Computed values

| formula | symmetry | functional | result |
|---|---|---|---|
| Bi2Cs3PuTe6 | C2/m | r2SCAN+rVV10 | energy above hull 3 meV/atom; cohesive energy 3.16 eV/atom; density 6.22 g/cm³; formation energy with spin-orbit coupling -0.928 eV/atom |
| TaRhIr2 | P4/mmm | r²SCAN | mean Bader charge (Ta) 1.74 e; mean Bader charge (Rh) -0.34 e; mean Bader charge (Ir) -0.70 e |